DFT results

- orthorhombic AuSbTe (#62): a learned potential, on a structure that the potential relaxed and DFT didn't volume of the MLFF-optimized structure without DFT optimization 26.66 Å³/atom, formation energy from a machine-learning potential on its own relaxed structure without DFT relaxation -0.036 eV/atom, MLP-predicted formation energy with respect to competing phases for a structure relaxed by the MLP only, without DFT 53 meV atom⁻¹
- tetragonal Mg2ZnN2 (#115): a learned potential, on a structure that the potential relaxed and DFT didn't volume of the MLFF-optimized structure without DFT optimization 12.62 Å³/atom, formation energy from a machine-learning potential on its own relaxed structure without DFT relaxation -0.262 eV/atom, MLP-predicted formation energy with respect to competing phases for a structure relaxed by the MLP only, without DFT 374 meV atom⁻¹
- Y6Ga10C (Im-3m): a learned potential, on a structure that the potential relaxed and DFT didn't volume of the MLFF-optimized structure without DFT optimization 21.22 Å³/atom, formation energy from a machine-learning potential on its own relaxed structure without DFT relaxation -0.414 eV/atom, MLP-predicted formation energy with respect to competing phases for a structure relaxed by the MLP only, without DFT 283 meV atom⁻¹